1. HfRuPt2 (P4/mmm): r2SCAN meta-GGA volume of the conventional unit cell (Z = 1) 62.48 Å³, volume per atom 15.62 Å³
2. KLi2VSe4 (I-42m, No. 121): HSE06 hybrid DFT unit-cell volume 415.7 Å³, number of atoms in the cell 16
3. hafnium zirconate (HfZrO4) (P-4m2, No. 115): DFT (PBE) conventional cell volume 68.31 Å³, number of atoms in the cell 6
4. La2Lu3YMoSb2 (P-6m2): r2SCAN meta-GGA volume of the conventional unit cell (27 atoms) 773.8 Å³
5. BeZnSi2P4 (C2, No. 5): DFT (PBEsol) unit-cell volume (Z = 2) 281.5 Å³, volume per atom 17.59 Å³
6. ScPtGe (Pnma, No. 62): r2SCAN meta-GGA volume of the conventional unit cell (12 atoms) 208.3 Å³, volume per atom 17.36 Å³
7. chalcopyrite silver aluminum ditelluride: r2SCAN meta-GGA unit cell volume (16 atoms) 491.7 Å³
8. KNbS2 (P-6m2, No. 187): HSE06 hybrid DFT unit-cell volume (4 atoms) 79.43 Å³, volume per atom 19.86 Å³
9. La2Mg4RuPt (Amm2): r2SCAN meta-GGA volume of the conventional unit cell (Z = 2) 374.4 Å³
10. KCo2Zn9 (P6/mmm): DFT-LDA volume of the unit cell (12 atoms) 194.6 Å³
11. SnSiGe2 (Pm, No. 6): DFT (PBE) volume of the unit cell 102.8 Å³, number of formula units Z 1
12. SnH2F2 (C2/c, No. 15): rev-vdW-DF2 unit cell volume (20 atoms) 273.7 Å³
13. Nb4Mo (P-1): HSE12s cell volume V (Z = 1) 86.41 Å³
14. BaSr3Si4O12 (C2): r2SCAN meta-GGA unit cell volume 565.6 Å³, number of formula units Z 2
15. NiFe (R-3m): PET-OMat-S (machine-learned potential) volume of the conventional unit cell (hexagonal axes, 12 atoms) 135.0 Å³
16. Cd3HgS4 (R3m, No. 160): r2SCAN meta-GGA conventional cell volume (hexagonal axes, 24 atoms) 615.1 Å³
17. AuBi (Fddd, No. 70): r2SCAN meta-GGA conventional cell volume 793.8 Å³, number of formula units Z 16
18. Sr2SnAgN (P4/mmm, No. 123): r2SCAN meta-GGA cell volume V (5 atoms) 124.1 Å³
19. zincblende cadmium(II) selenide: DFT (PBE) volume of the conventional unit cell (Z = 4) 235.4 Å³, volume per atom 29.42 Å³
20. CoAlPb (Pnma, No. 62): DFT (PBEsol) unit cell volume 207.1 Å³, number of formula units Z 4
21. CuSnBi (F-43m, No. 216): DFT (PBEsol) conventional cell volume 284.4 Å³, number of atoms in the cell 12, volume per atom 23.70 Å³
22. ZrSnS4 (P3m1): PET-OMat-S+D3(BJ) (machine-learned potential) unit-cell volume 134.2 Å³, number of atoms in the cell 6
23. 3C-carborundum: DFT (PBE) unit cell volume 83.63 Å³, number of atoms in the cell 8, volume per atom 10.45 Å³
24. ZnCd2HgS3Se (Pm, No. 6): Stillinger-Weber (force field) unit cell volume (8 atoms) 194.6 Å³
25. gallium(III) antimonide (GaSb): HSE06 hybrid DFT volume of the conventional unit cell 231.4 Å³, number of formula units Z 4, volume per atom 28.93 Å³
26. SrMgZnN2 (P21/c, No. 14): HSEsol unit cell volume 269.4 Å³, number of formula units Z 4, volume per atom 13.47 Å³
27. Nb22Se5S6 (C2/m, No. 12): r2SCAN meta-GGA unit cell volume (66 atoms) 1198 Å³
28. Cs5Ge2TeS6 (P21/c, No. 14): r2SCAN meta-GGA conventional cell volume 2087 Å³, number of formula units Z 4
29. CoNi4 (I4/m, No. 87): EAM (force field) cell volume V (10 atoms) 109.5 Å³
30. La2Sc2InGa2N7 (Imm2, No. 44): r2SCAN meta-GGA unit cell volume (28 atoms) 367.6 Å³
31. LiZn2ScO4 (I-42m, No. 121): MACE-MPA-0 (machine-learned potential) unit-cell volume 199.1 Å³, number of atoms in the cell 16, volume per atom 12.45 Å³
32. BaPbSn2O6 (P4/mmm): DFT (PBEsol) volume of the unit cell (Z = 1) 137.9 Å³